Calculated properties

Crystal & Space group & System & Method & Result \\
\hline
Cu2ZnSiTe4 & I-4 & temperature: 600, bands: hse06, carriers: holes, doping: 19 & phonons at Γ and the response to a field (r2SCAN) & static permittivity entered in the AMSET transport calculation 12.5; effective polar-mode energy E_po 25 meV \\
cubic InCr4S8 & F-43m & - & r2SCAN & density 3.77 g/cm3; energy above the convex hull of competing phases 20 meV per atom; energy of cohesion 4.01 eV per atom; electronic density of states at the Fermi level N(E_F) 0.76 per eV per atom \\